First-principles data

Calculations on alpha-V3S with r²SCAN yield a magnetic moment per formula unit of 0.00 μB. With GGA-PBE, we obtain for Co2Nb [P-3m1] (remark: another spin order may be lower) a magnetic moment per formula unit of 2.74 μB. Calculations on Mn2CoPd9 [P4/mmm] with r²SCAN yield a magnetic moment per formula unit of 13.58 μB. Calculations on InAuOs2Hf3 [Cmmm] with revTPSS yield a magnetic moment per formula unit of 0.00 μB. With r²SCAN, we obtain for Mn3Mg2O8 [Pmn21] a magnetic moment per formula unit of 9.00 μB. With r²SCAN, we obtain for dinickel boride (Ni2B) [Fddd] a magnetic moment per formula unit of 0.00 μB. With r²SCAN, we obtain for barium calcium tungstate (Ba2CaWO6) [I4/m] a magnetic moment per formula unit of 0.00 μB. Calculations on Sc2Sr3O5Br2 [I4/mmm] with HSE06+D3 yield a magnetic moment per formula unit of 0.00 μB. With GGA-PBEsol, we obtain for LiSnS2 [P-3m1] a magnetic moment per formula unit of 0.00 μB. Calculations on gunningite (ZnSO4·H2O) with r²SCAN+rVV10 yield a magnetic moment per formula unit of 0.00 μB. Calculations on Co2TiAl [P4/mmm] with PBEsol+SOC (remark: another spin order may be lower) yield a magnetic moment per formula unit of 0.72 μB. Calculations on CrMnZnS4 [Imma] with r²SCAN yield a magnetic moment per formula unit of 7.0 μB. With r²SCAN, we obtain for Y2Hf2O7 [P1] a magnetic moment per formula unit of 0.00 μB. Calculations on Al12TiMg16 [I-43m] with r²SCAN (remark: the magnetic order is undecided) yield a magnetic moment per formula unit of 0.77 μB. Calculations on PdAg3YO4 [P4/nmm] with r²SCAN yield a magnetic moment per formula unit of 0.00 μB. Calculations on Pb3C2O6F2 [C2] with r²SCAN+rVV10 yield a magnetic moment per formula unit of 0.00 μB.